compound & symmetry & functional & result \\
\hline
Ca3LuNP2 & Immm & DFT (PBEsol) & unit cell volume 295.4 Å³; number of atoms in the cell 14 \\
Al4BP5 & R3m, No. 160 & DFT (PBEsol) & volume of the conventional unit cell (hexagonal axes, Z = 3) 561.2 Å³; volume per atom 18.71 Å³ \\
PrZn3WN5 & P21, No. 4 & DFT (r2SCAN) & unit cell volume 543.6 Å³; number of formula units Z 4 \\
W3Ni4 & I4/mmm, No. 139 & DFT (r2SCAN) & unit cell volume 179.6 Å³; number of formula units Z 2 \\
MgPd2Sn2 & P4/nmm & SevenNet-0 (machine-learned potential) & unit cell volume (10 atoms) 213.2 Å³ \\
AgCu2SbTe4 & I-42m, No. 121 & r²SCAN+rVV10 & unit cell volume 464.3 Å³; number of atoms in the cell 16; volume per atom 29.02 Å³ \\
InBSb2 & R3m, No. 160 & MACE-MPA-0 (machine-learned potential) & volume of the unit cell (hexagonal axes) 314.4 Å³; number of formula units Z 3; volume per atom 26.20 Å³ \\
digallium tritelluride (Ga2Te3) & Cc, No. 9 & DFT (PBE) & volume of the unit cell 657.9 Å³; number of formula units Z 4 \\